{"formula": "LaCu7O12", "sg": "Im-3", "case": "(100) surface, ending in 2 O over 2 O and 4 Cu", "xc": "r²SCAN", "workfunction [eV]": 6.63}
{"formula": "(1 0 0)-oriented Heusler HoPd2Sn surface", "case": "terminated by a half layer of Pd over HoSn", "xc": "r²SCAN", "workfunction [eV]": 4.09}
{"formula": "(0 1 0)-oriented As1 Cu1 Te1 surface", "sg": "Pnma, no. 62", "xc": "r²SCAN+rVV10", "workfunction [eV]": 5.00}
{"formula": "(1 0 0)-oriented In1 Ni2 Sc2 surface", "sg": "P4/mbm, no. 127", "case": "terminated by Sc over Ni", "xc": "r²SCAN", "workfunction [eV]": 3.37}
{"formula": "(1 0 1)-oriented Cu1 Ni5 surface", "sg": "P4/mmm, no. 123", "case": "9.6 Å thin film", "xc": "LDA", "workfunction [eV]": 5.00}
{"formula": "(1 0 0)-oriented Fe2 Sc1 surface", "sg": "Fd-3m, no. 227", "case": "terminated by Sc over 2 Fe", "xc": "r²SCAN", "workfunction [eV]": 3.26}
{"formula": "(1 1 0)-oriented B2 Mg2 Rh5 Ti1 surface", "sg": "P4/mbm, no. 127", "case": "terminated by B over MgRh2", "xc": "r²SCAN", "workfunction [eV]": 4.06}
{"formula": "(3 1 1)-oriented Fe2 Ga1 Ti1 surface", "sg": "Fm-3m, no. 225", "xc": "r²SCAN", "workfunction [eV]": 3.82}
{"formula": "(2 2 1)-oriented L12 TaIr3 surface", "xc": "r²SCAN", "workfunction [eV]": 4.76}
{"formula": "(0 0 1)-oriented Ag1 Cu3 surface", "sg": "Imma, no. 74", "case": "7.4 Å thin film", "xc": "r²SCAN", "workfunction [eV]": 4.34}
{"formula": "(1 1 0)-oriented Mo3 Nb1 surface", "sg": "Fm-3m, no. 225", "case": "6.7 Å thin film", "xc": "r²SCAN+D3(BJ)-ATM", "workfunction [eV]": 4.70}
{"formula": "YbNi4Cd", "sg": "F-43m", "case": "(111) surface, ending in 3 Ni over Yb", "xc": "r²SCAN", "workfunction [eV]": 4.74}
{"formula": "(0 1 0)-oriented Ag3 F2 Se1 surface", "sg": "Immm, no. 71", "case": "10.3 Å thin film", "xc": "PBEsol", "workfunction [eV]": 5.25}
{"formula": "Ta7Fe6", "sg": "R-3m", "case": "(01-12) surface, ending in half a plane of Ta over Ta and Fe", "xc": "r²SCAN", "workfunction [eV]": 3.99}
{"formula": "(1 1 2)-oriented Cu3 Ti2 surface", "sg": "P4/nmm, no. 129", "xc": "r²SCAN", "workfunction [eV]": 3.87}
{"formula": "(10-10)-oriented Co6 Ge6 Sc1 surface", "sg": "P-62m, no. 189", "case": "terminated by 2 Ge over 2 Co", "xc": "r²SCAN", "workfunction [eV]": 4.77}